We ran HSE06 on HgCd$_{2}$O$_{3}$ (No. 166) and found that its unit cell volume (hexagonal axes, 18 atoms) is 273.4 Å³.

When CsNbO3 (R3m) is calculated with LDA, the volume of the unit cell (hexagonal axes) is 211.2 Å³ and the number of atoms in the cell is 15.

When SnPbSSe (No. 156) is calculated with SevenNet-l3i5 (machine-learned potential), the unit-cell volume is 114.9 Å³, the number of formula units Z is 1 and the volume per atom is 28.72 Å³.

When NbZrS$_{2}$Te$_{2}$ (No. 187) is calculated with rVV10, the volume of the conventional unit cell (Z = 1) is 146.1 Å³.